compound  symmetry  case  method  result  measured
CaYAsSe  R3m  at 600 K  r2SCAN+rVV10  lattice component of thermal conductivity (κl) 4.4 W/m-K; kL (no isotope scattering) 4.5 W/m-K; lattice thermal conductivity of a polycrystal with 100 nm grains 3.5 W/m-K; thermal diffusivity of the lattice 2.7 mm²/s; constant-volume volumetric heat capacity ρc_v 1.61 MJ/(m³ K); anharmonic phonon line width in % of frequency (heat-capacity-weighted average) 1.6  -
HgAgCl4  P2_1/c, #14  300 K  r2SCAN+rVV10  lattice contribution to the b-axis thermal conductivity 2.3 W/m-K  -
NiMgO3  R-3, #148  600 K  r2SCAN+U  lattice component of thermal conductivity (κl) 11 W/m-K; kL (no isotope scattering) 11 W/m-K; lattice thermal conductivity of a polycrystal with 100 nm grains 7.9 W/m-K; thermal diffusivity of the lattice 2.8 mm²/s; constant-volume volumetric heat capacity ρc_v 4.03 MJ/(m³ K); anharmonic phonon line width in % of frequency (heat-capacity-weighted average) 1.7  -
MnTe2O5  Pbcn, #60  300 K  r2SCAN+U  lattice component of thermal conductivity (κl) 1.8 W/m-K; kL (no isotope scattering) 1.8 W/m-K; lattice thermal conductivity of a polycrystal with 100 nm grains 1.5 W/m-K; thermal diffusivity of the lattice 0.86 mm²/s; constant-volume volumetric heat capacity ρc_v 2.14 MJ/(m³ K); anharmonic phonon line width in % of frequency (heat-capacity-weighted average) 3.6  -
BaSrCu2O4  Amm2  at 600 K  r2SCAN meta-GGA  lattice component of thermal conductivity (κl) 1.9 W/m-K; kL (no isotope scattering) 1.9 W/m-K; lattice thermal conductivity of a polycrystal with 100 nm grains 1.6 W/m-K; thermal diffusivity of the lattice 0.72 mm²/s; constant-volume volumetric heat capacity ρc_v 2.57 MJ/(m³ K); anharmonic phonon line width in % of frequency (heat-capacity-weighted average) 7.8  -
ZnCu2SiTe2Se2  Fmm2, #42  300 K  r2SCAN meta-GGA  phonon thermal conductivity along the a axis 5.1 W/m-K; lattice contribution to the b-axis thermal conductivity 6.1 W/m-K; κph ∥ c 5.1 W/m-K  -
BaNiAtO6  C2  at 600 K  r2SCAN+U  phonon thermal conductivity along the a axis 2.6 W/m-K; lattice contribution to the b-axis thermal conductivity 2.4 W/m-K; κph ∥ c 1.6 W/m-K  -
SnB4S7  Pmn21  at 600 K  r2SCAN meta-GGA  phonon thermal conductivity along the a axis 1.3 W/m-K; lattice contribution to the b-axis thermal conductivity 2.8 W/m-K; κph ∥ c 2.7 W/m-K  -
Cs2NaScP2  Ibam  at 600 K  r2SCAN+rVV10  lattice component of thermal conductivity (κl) 0.88 W/m-K; kL (no isotope scattering) 0.88 W/m-K; lattice thermal conductivity of a polycrystal with 100 nm grains 0.78 W/m-K; thermal diffusivity of the lattice 0.66 mm²/s; constant-volume volumetric heat capacity ρc_v 1.33 MJ/(m³ K); anharmonic phonon line width in % of frequency (heat-capacity-weighted average) 4.6  -
SrPS4  P-1, #2  300 K  r2SCAN+rVV10  lattice component of thermal conductivity (κl) 1.0 W/m-K; kL (no isotope scattering) 1.0 W/m-K; lattice thermal conductivity of a polycrystal with 100 nm grains 0.86 W/m-K; thermal diffusivity of the lattice 0.71 mm²/s; constant-volume volumetric heat capacity ρc_v 1.44 MJ/(m³ K); anharmonic phonon line width in % of frequency (heat-capacity-weighted average) 4.5  -
ZnCaSi2N4  I-4, #82  300 K  r2SCAN meta-GGA  phonon thermal conductivity along the a axis 8.8 W/m-K; lattice contribution to the b-axis thermal conductivity 8.8 W/m-K; κph ∥ c 7.8 W/m-K  -
BiZnBa2As  P2_1/m, #11  300 K  r2SCAN+rVV10  lattice component of thermal conductivity (κl) 1.3 W/m-K; kL (no isotope scattering) 1.3 W/m-K; lattice thermal conductivity of a polycrystal with 100 nm grains 0.95 W/m-K; thermal diffusivity of the lattice 1.1 mm²/s; constant-volume volumetric heat capacity ρc_v 1.14 MJ/(m³ K); anharmonic phonon line width in % of frequency (heat-capacity-weighted average) 2.0  -
Y2Te3 (yttrium(III) telluride)  Fddd, #70  600 K  r2SCAN+rVV10  phonon thermal conductivity along the a axis 1.4 W/m-K; lattice contribution to the b-axis thermal conductivity 1.6 W/m-K; κph ∥ c 1.4 W/m-K  -
NiY2BaO5  Immm, #71  300 K  r2SCAN+U  lattice component of thermal conductivity (κl) 3.3 W/m-K; kL (no isotope scattering) 3.3 W/m-K; lattice thermal conductivity of a polycrystal with 100 nm grains 2.8 W/m-K; thermal diffusivity of the lattice 1.3 mm²/s; constant-volume volumetric heat capacity ρc_v 2.53 MJ/(m³ K); anharmonic phonon line width in % of frequency (heat-capacity-weighted average) 4.5  -
3R-tungsten diselenide  -  300 K  r2SCAN+rVV10  lattice component of thermal conductivity (κl) 38 W/m-K; kL (no isotope scattering) 41 W/m-K; lattice thermal conductivity of a polycrystal with 100 nm grains 15 W/m-K; thermal diffusivity of the lattice 21 mm²/s; constant-volume volumetric heat capacity ρc_v 1.85 MJ/(m³ K); anharmonic phonon line width in % of frequency (heat-capacity-weighted average) 0.21  WSe2 (phase not stated): thermal conductivity 0.05 W/(m K) (along c, record low value, not typical of bulk crystal)
AlFeF6  R-3, #148  600 K  r2SCAN+U  phonon thermal conductivity along the a axis 3.9 W/m-K; lattice contribution to the b-axis thermal conductivity 3.9 W/m-K; κph ∥ c 5.3 W/m-K  -
ZrPO4F  C2/c, #15  600 K  r2SCAN meta-GGA  phonon thermal conductivity along the a axis 3.3 W/m-K; lattice contribution to the b-axis thermal conductivity 1.1 W/m-K; κph ∥ c 3.1 W/m-K  -
wurtzite aluminum antimonide  P6_3mc, #186  300 K  r2SCAN+rVV10  phonon thermal conductivity along the a axis 46 W/m-K; lattice contribution to the b-axis thermal conductivity 46 W/m-K; κph ∥ c 44 W/m-K  AlSb (F-43m): thermal conductivity 0.56 W/(cm K); AlSb (cubic, F-43m): thermal conductivity 0.57 W/(cm K) (300 K)
ZnCd3O4  P-43m, #215  300 K  r2SCAN meta-GGA  lattice component of thermal conductivity (κl) 11 W/m-K; kL (no isotope scattering) 11 W/m-K; lattice thermal conductivity of a polycrystal with 100 nm grains 6.8 W/m-K; thermal diffusivity of the lattice 4.6 mm²/s; constant-volume volumetric heat capacity ρc_v 2.32 MJ/(m³ K); anharmonic phonon line width in % of frequency (heat-capacity-weighted average) 1.2  -
Pb5ZrTi4O15  Cmm2  at 300 K  r2SCAN meta-GGA  phonon thermal conductivity along the a axis 2.6 W/m-K; lattice contribution to the b-axis thermal conductivity 2.7 W/m-K; κph ∥ c 1.8 W/m-K  -
Bi3TeO9B  P6_3, #173  600 K  r2SCAN meta-GGA  lattice component of thermal conductivity (κl) 1.4 W/m-K; kL (no isotope scattering) 1.4 W/m-K; lattice thermal conductivity of a polycrystal with 100 nm grains 1.2 W/m-K; thermal diffusivity of the lattice 0.51 mm²/s; constant-volume volumetric heat capacity ρc_v 2.68 MJ/(m³ K); anharmonic phonon line width in % of frequency (heat-capacity-weighted average) 5.5  -
BiAlSe  P21/m  at 300 K  r2SCAN+rVV10  lattice component of thermal conductivity (κl) 3.0 W/m-K; kL (no isotope scattering) 3.1 W/m-K; lattice thermal conductivity of a polycrystal with 100 nm grains 2.1 W/m-K; thermal diffusivity of the lattice 2.4 mm²/s; constant-volume volumetric heat capacity ρc_v 1.29 MJ/(m³ K); anharmonic phonon line width in % of frequency (heat-capacity-weighted average) 1.2  -
PdCa4O6  R-3c, #167  600 K  r2SCAN meta-GGA  phonon thermal conductivity along the a axis 2.0 W/m-K; lattice contribution to the b-axis thermal conductivity 2.0 W/m-K; κph ∥ c 3.0 W/m-K  -
Al3InTe4  P6_3mc, #186  300 K  r2SCAN+rVV10  lattice component of thermal conductivity (κl) 9.3 W/m-K; kL (no isotope scattering) 10 W/m-K; lattice thermal conductivity of a polycrystal with 100 nm grains 5.3 W/m-K; thermal diffusivity of the lattice 7.8 mm²/s; constant-volume volumetric heat capacity ρc_v 1.20 MJ/(m³ K); anharmonic phonon line width in % of frequency (heat-capacity-weighted average) 0.64  -